1. Be1 Si1 Zr1 [P6_3/mmc]: r²SCAN shear modulus G 123 GPa, elastic modulus (E) 287 GPa
2. Ba2 Cu1 O6 U1 [I4/m]: r2SCAN+rVV10 shear modulus G 39 GPa, elastic modulus (E) 105 GPa
3. InGeTe3 [R-3]: r2SCAN+rVV10 shear modulus G 15 GPa, elastic modulus (E) 38 GPa
4. Ba2 Mo5 N3 O6 [P-4m2]: r²SCAN shear modulus G 126 GPa, elastic modulus (E) 317 GPa